Computed values

r²SCAN run on Tb3CuSnS7 [P63] finished: Tb phonon band center = 97 cm-1, Cu phonon band center = 139 cm-1, Sn phonon band center = 150 cm-1, S phonon band center = 245 cm-1
r²SCAN run on Ca3Ni7B2 [R-3m] finished: Ca phonon band center = 191 cm-1, Ni phonon band center = 191 cm-1, B phonon band center = 523 cm-1
r2SCAN+U run on Rb2CrF6 [Fm-3m] finished: Rb phonon band center = 76 cm-1, Cr phonon band center = 377 cm-1, F phonon band center = 280 cm-1
r2SCAN+rVV10 run on Ba2Ag2ThSe5 [C2/m] finished: Ag phonon band center = 84 cm-1, Ba phonon band center = 80 cm-1, Th phonon band center = 95 cm-1, Se phonon band center = 132 cm-1